Calculated properties

* C$_{18}$H$_{12}$Br$_2$ (No. 14): r2SCAN+SOC energy separation of the spin-split valence bands 0.00 meV, valence-band spin-splitting coefficient α 0.00 eV Å, CB spin splitting 0.00 meV, spin-splitting strength α in the conduction band 0.00 eV Å
* K$_3$B$_5$O$_{10}$H$_2$ (No. 43): r2SCAN+SOC energy separation of the spin-split valence bands 0.00 meV, CB spin splitting 0.00 meV
* CsH$_3$P$_2$O$_7$·H$_2$O (No. 2): r2SCAN+SOC energy separation of the spin-split valence bands 0.00 meV, valence-band spin-splitting coefficient α 0.00 eV Å, CB spin splitting 0.00 meV, spin-splitting strength α in the conduction band 0.00 eV Å
* NaFrH$_2$ (No. 129): r2SCAN+SOC energy separation of the spin-split valence bands 0.00 meV, valence-band spin-splitting coefficient α 0.00 eV Å, CB spin splitting 0.00 meV, spin-splitting strength α in the conduction band 0.00 eV Å
* ScNbPt2Sn2 (Pmn21): r2SCAN+SOC energy separation of the spin-split valence bands 13 meV, valence-band spin-splitting coefficient α 0.19 eV Å, CB spin splitting 0.00 meV
* CsAlP2Se3S4 (C2): r2SCAN+SOC energy separation of the spin-split valence bands 5 meV, valence-band spin-splitting coefficient α 0.16 eV Å, CB spin splitting 5 meV, spin-splitting strength α in the conduction band 0.26 eV Å
* Cu$_2$CaO$_4$ (No. 141): r2SCAN+SOC energy separation of the spin-split valence bands 0.00 meV, valence-band spin-splitting coefficient α 0.00 eV Å, CB spin splitting 0.00 meV, spin-splitting strength α in the conduction band 0.00 eV Å
* Aurivillius-phase NbBi$_2$O$_5$F (No. 29): r2SCAN+SOC energy separation of the spin-split valence bands 1 meV, CB spin splitting 11 meV, spin-splitting strength α in the conduction band 0.17 eV Å